## Pt2Zr2MoWS12 (C2)
r2SCAN+rVV10 results
remark: another spin order may be lower
magnetic moment per formula unit: 1.79 μB

## K2La3Ge3 (P6_3/mcm)
r2SCAN+rVV10 results
magnetic moment per formula unit: 0.00 μB

## La2CoHfO6 (C2/m)
r2SCAN+U results
magnetic moment per formula unit: 0.00 μB

## Ta2NbCoWMo4 (Cm)
EV93 results
remark: another spin order may be lower
magnetic moment per formula unit: 1.74 μB